Computed values

DFT (r2SCAN) gives Ba6 Hf1 O8 (Fm-3m) a highest polar longitudinal frequency of 460 cm-1.
r2SCAN+U and HSE06 predicts that Sc3CrO6 (R-3) has a highest polar longitudinal frequency of 756 cm-1.
DFT (r2SCAN) predicts that Ba1 La4 O13 Si3 (P63) has a highest polar longitudinal frequency of 982 cm-1.
r2SCAN and r2SCAN+rVV10 gives Bi1 Sb1 Sr2 Zn1 (Cmc21) a highest polar longitudinal frequency of 174 cm-1.
r2SCAN and r2SCAN+rVV10 predicts that Pd1 Rb2 Se2 (Immm) has a highest polar longitudinal frequency of 244 cm-1.
r2SCAN+U and HSE06 gives Al1 Cr1 Ga2 O6 (R3) a highest polar longitudinal frequency of 776 cm-1.
PBEsol+U gives Ba2V3O9 (P21) a highest polar longitudinal frequency of 953 cm-1.
r2SCAN and r2SCAN+rVV10 gives Hf1 Se3 Tl2 (P21/m) a highest polar longitudinal frequency of 217 cm-1.
r2SCAN and r2SCAN+rVV10 gives Cs1 S4 Si1 Tm1 (P212121) a highest polar longitudinal frequency of 589 cm-1.
r2SCAN+U and HSE06 predicts that F6 Mn1 Na3 (P21/c) has a highest polar longitudinal frequency of 640 cm-1.
DFT (r2SCAN) predicts that Cu1 Hf1 In1 S3 (Cmcm) has a highest polar longitudinal frequency of 323 cm-1.
DFT (r2SCAN) gives SrMoO4 (Cmcm) a highest polar longitudinal frequency of 946 cm-1.
r2SCAN and r2SCAN+rVV10 gives Bi2 F12 Zn1 (P-1) a highest polar longitudinal frequency of 616 cm-1.
r2SCAN and HSE06 gives Cu2 Gd1 O4 (C2/c) a highest polar longitudinal frequency of 676 cm-1.
r2SCAN and HSE06 predicts that Ag1 Ca1 F5 (P-1) (remark: has imaginary modes) has a highest polar longitudinal frequency of 649 cm-1.
r2SCAN and r2SCAN+rVV10 gives Sr3GaP3 (Cmce) a highest polar longitudinal frequency of 338 cm-1.
DFT (r2SCAN) predicts that Ca2BiSbO6 (R3) has a highest polar longitudinal frequency of 662 cm-1.
DFT (r2SCAN) gives Br2 O5 Sb4 (P21/c) a highest polar longitudinal frequency of 857 cm-1.
DFT (r2SCAN) gives F1 Ga1 O4 S1 (C2/c) a highest polar longitudinal frequency of 1271 cm-1.
r2SCAN+U+rVV10 and HSE06 predicts that Cl9 Cs3 Mo2 (P63/mmc) has a highest polar longitudinal frequency of 340 cm-1.
r2SCAN and r2SCAN+rVV10 predicts that Ba3 O1 S2 (P-3m1) has a highest polar longitudinal frequency of 331 cm-1.
r2SCAN+rVV10 and PBEsol+U gives Cr1 S3 Sb1 (Pnma) a highest polar longitudinal frequency of 365 cm-1.
DFT (r2SCAN) predicts that Ge1 O6 Sr1 Te1 (P-31c) has a highest polar longitudinal frequency of 740 cm-1.
DFT (r2SCAN) predicts that Ga2 O4 Zn1 (Imma) has a highest polar longitudinal frequency of 722 cm-1.
DFT (r2SCAN) gives Ca1 N1 O2 Ta1 (Pmc21) a highest polar longitudinal frequency of 1009 cm-1.
DFT (r2SCAN) predicts that Cd3 Mg1 O4 (Cmmm) has a highest polar longitudinal frequency of 533 cm-1.
r2SCAN+rVV10 and HSE06 gives Mn1 P2 Rb2 S6 (P21/c) a highest polar longitudinal frequency of 643 cm-1.
r2SCAN and r2SCAN+rVV10 predicts that 3R-WS2 (R3m) has a highest polar longitudinal frequency of 438 cm-1.
DFT (r2SCAN) gives TiSn2O6 (P42/mnm) a highest polar longitudinal frequency of 762 cm-1.
r2SCAN+U and HSE06 gives B3 Cr1 O9 Sr3 (R-3) a highest polar longitudinal frequency of 1346 cm-1.
DFT (r2SCAN) predicts that russellite Bi2WO6 has a highest polar longitudinal frequency of 985 cm-1.
DFT (r2SCAN) gives F15 Sc1 Zr3 (R-3c) a highest polar longitudinal frequency of 651 cm-1.